Calculated properties

According to r²SCAN+rVV10 with HSE06 band edges, Te on the Pb site (TePb) in rock-salt lead monotelluride (Fm-3m, No. 225) (remark: further charges may be stable) has a (2+/+) thermodynamic transition level above the valence band edge of 0.52 eV, a (2+/+) thermodynamic transition level below the conduction band edge of 0.62 eV, a (+/2-) thermodynamic transition level above the valence band edge of 0.66 eV and a (+/2-) thermodynamic transition level below the conduction band edge of 0.49 eV.
At the HSE06 level, the Sr-Al pair (SrZr–AlZr) in monoclinic zirconium oxide (P21/c, No. 14) (remark: the host may rearrange around Al_Zr–Sr_Zr(-1)) shows a (-/3-) thermodynamic transition level above the valence band edge of 1.99 eV and a (-/3-) thermodynamic transition level below the conduction band edge of 3.22 eV.
At the HSE06 level, F on O's site in BaTi2O5 (Pnma) (site 4c at 0.1 0.25 0.92) (remark: further charges may be stable) shows a (+/0) thermodynamic transition level above the valence band edge of 3.83 eV and a (+/0) thermodynamic transition level below the conduction band edge of 0.70 eV.
According to DD-RSH-CAM, a H interstitial defect (H(i)) in zinc gallium sulfide (ZnGa2S4) (P-42m, No. 111) has a (+/-) thermodynamic transition level above the valence band edge of 2.91 eV and a (+/-) thermodynamic transition level below the conduction band edge of 0.84 eV.
At the HSE06 level, the Bi vacancy (VBi) in BiInS3 (P21/m, No. 11) shows a (2+/+) thermodynamic transition level above the valence band edge of 0.20 eV, a (2+/+) thermodynamic transition level below the conduction band edge of 1.77 eV, a (+/-) thermodynamic transition level above the valence band edge of 1.10 eV, a (+/-) thermodynamic transition level below the conduction band edge of 0.87 eV, a (-/3-) thermodynamic transition level above the valence band edge of 1.17 eV and a (-/3-) thermodynamic transition level below the conduction band edge of 0.80 eV.
According to HSE06, Mn on the Mo site (MnMo) in scheelite-type calcium molybdenum oxide (remark: further charges may be stable) has a (+/0) thermodynamic transition level above the valence band edge of 1.19 eV, a (+/0) thermodynamic transition level below the conduction band edge of 3.87 eV, a (0/-) thermodynamic transition level above the valence band edge of 2.18 eV and a (0/-) thermodynamic transition level below the conduction band edge of 2.89 eV.
According to DD-RSH-CAM, the Ba vacancy (VBa) in Ba3(BO3)P (P63/mmc, No. 194) (4f position, fractional coordinates 1/3, 2/3, 0.6) has a (-/2-) thermodynamic transition level above the valence band edge of 0.60 eV and a (-/2-) thermodynamic transition level below the conduction band edge of 2.28 eV.
At the PBE0 level, the Ti-C pair (TiHf–CO) in monoclinic hafnium dioxide (P21/c, No. 14) (remark: C_O–Ti_Hf(+6) may not be converged) shows a (6+/4+) thermodynamic transition level above the valence band edge of 2.48 eV.
According to r²SCAN+rVV10 with HSE06 band edges, Se on the Pb site (SePb) in rock-salt lead monoselenide (Fm-3m, No. 225) (remark: further charges may be stable) has a (0/2-) thermodynamic transition level above the valence band edge of 0.12 eV and a (0/2-) thermodynamic transition level below the conduction band edge of 0.61 eV.
According to HSE06, the Cu vacancy (VCu) in Cu2HfSe3 (C2/m, No. 12) (Wyckoff position 4i (0.29, 0, 0.56)) has a (0/-) thermodynamic transition level above the valence band edge of 0.04 eV and a (0/-) thermodynamic transition level below the conduction band edge of 1.23 eV.
According to r²SCAN with HSE06 band edges, Cl on the S site (ClS) in hexaindium heptasulfide (In6S7) (P21/m, No. 11) (2e Wyckoff site, (x, y, z) = (0.83, 0.25, 0.97)) has a (+/0) thermodynamic transition level above the valence band edge of 0.80 eV and a (+/0) thermodynamic transition level below the conduction band edge of 0.01 eV.